| compound | symmetry | system | method | remark | total (electronic + ionic) dielectric constant |
|---|---|---|---|---|---|
| SrB<sub>2</sub>O<sub>4</sub> | Cccm | on the lattice of CaB2O4 | r²SCAN | - | 6.7 |
| MgSr<sub>2</sub>As<sub>2</sub> | Cmc2<sub>1</sub> | - | GGA-PBEsol | doubtful | 15.6 |
| Au<sub>2</sub>BaSiO<sub>3</sub>Se | P1 | - | r²SCAN | - | 12.3 |
| Al<sub>5</sub>C<sub>3</sub>N | P6<sub>3</sub>mc | +1.5% biaxial strain in the (10-10) plane | GGA-PBEsol | - | 15.8 |
| HgLi<sub>2</sub>Br<sub>4</sub> | P-42m | - | PBEsol+U+D3(BJ)-ATM | - | 7.4 |
| beta-Li<sub>3</sub>PO<sub>4</sub> | - | - | GGA-PBEsol | - | 5.5 |
| ZrCaF<sub>6</sub> | C2/m | on the lattice of CaTiF6 | r²SCAN | - | 5.9 |
| Ba<sub>2</sub>CN<sub>2</sub>Br<sub>2</sub> | C2/m | - | GGA-PBEsol | - | 8.2 |
| ScIn<sub>3</sub>O<sub>6</sub> | R-3 | - | r2SCAN+D3(BJ) | - | 13.1 |
| CdZnTe<sub>2</sub> | Pmc2<sub>1</sub> | - | r²SCAN | - | 10.4 |
| CuNaSe | Cmcm | at 4 GPa | r2SCAN+D3(BJ)-ATM | - | 9.8 |
| MgCu<sub>2</sub>SiSeS<sub>3</sub> | Cm | - | r²SCAN | - | 8.5 |